powellite (CaMoO4), at 300 K | DFT (r2SCAN) | lattice thermal conductivity (kL): 3.5 W/(m·K) | isotopically pure lattice thermal conductivity: 3.5 W/(m·K) | lattice thermal conductivity at a grain size of 100 nm: 2.9 W/(m·K) | lattice component of thermal diffusivity: 1.5 mm²/s | volumetric heat capacity at constant volume: 2.40 MJ/(m³ K) | heat-capacity-weighted relative anharmonic linewidth (% of phonon frequency): 2.4; vs lab value: thermal conductivity = 3.97 W/(m K) (298 K)